DFT results

Compound & Symmetry & Theory & Result \\
\hline
NiBiO$_{4}$ & I4$_{1}$md & PBEsol & unit-cell volume (Z = 4) 277.3 Å³ \\
Heusler Co$_{2}$MnGa & Fm$\bar{3}$m & PET-OMat-S (machine-learned potential) & unit-cell volume (16 atoms) 184.3 Å³ \\
In5GaSe6 & Cm & HSE06+D3(BJ) & unit-cell volume 649.0 Å³; number of atoms in the cell 24; volume per atom 27.04 Å³ \\
BaLaV$_{2}$O$_{6}$ & P4/nmm & HSE06 & unit-cell volume (20 atoms) 241.2 Å³; volume per atom 12.06 Å³ \\
CaNbO$_{2}$N (calcium niobium oxynitride) & Cc & r2SCAN+rVV10 & unit-cell volume 249.8 Å³; number of formula units Z 4; volume per atom 12.49 Å³ \\
LaSb$_{3}$O$_{6}$(PO$_{4}$)$_{2}$ & R$\bar{3}$m & r2SCAN+rVV10 & unit-cell volume (hexagonal axes, Z = 3) 855.6 Å³ \\
NaSnN & P6$_{3}$mc & r2SCAN+rVV10 & unit-cell volume 104.2 Å³; number of formula units Z 2 \\
Ba$_{2}$SnPoO$_{6}$ & I4/m & r2SCANh & unit-cell volume (Z = 2) 308.0 Å³; volume per atom 15.40 Å³ \\